First-principles data

formula  space group  case  functional  remark  result
LiSc2Ni  #123  on the lattice of MgSc2Ni  BEEF-vdW  -  DOS within ~0.2 eV of EF 0.918 states/eV per atom; mean Fermi velocity ⟨vF⟩ 2.811 10⁵ m/s
melt-quenched amorphous GeO2-doped SiO2 (6 mol% GeO2)  -  -  r2SCAN+rVV10  a learned potential made the glass; the cells have voids  Cahill-Watson-Pohl minimum thermal conductivity at T = 300 K 1.0 W/(m·K); glass-limit thermal conductivity from Cahill's formula for T ≫ ΘD 1.2 W/(m·K); vL 5.79 km/s; transverse sound velocity vt 3.47 km/s
GaPbBi2  #225  -  SevenNet-l3i5 (machine-learned potential)  -  frequency of the lowest Γ-point optical mode (negative values denote imaginary frequencies) 30.68 1/cm
ScAgCuMg  F-43m  -  BEEF-vdW  -  atomic volume 18.3 Å^3/atom
GaAl4N2Sb3  #119  -  PBEsol  -  DOS within ~0.2 eV of EF 0.417 states/eV per atom
Ca2MnS3  #62  -  r²SCAN  -  single-crystal elastic constant C44 21.4 GPa; single-crystal elastic constant C55 34.2 GPa; single-crystal elastic constant C66 35.6 GPa
BaAsSe2  #5  -  r2SCAN and r2SCAN+rVV10  -  largest electro-optic tensor element rij 2.83 pm/V; maximum electro-optic figure of merit n³r 45.7 pm/V; maximum electro-optic figure of merit n³r/ε (ε along the field) 3.35 pm/V
CaSbF5  #9  -  HSE06  -  calculated energy gap 6.05 eV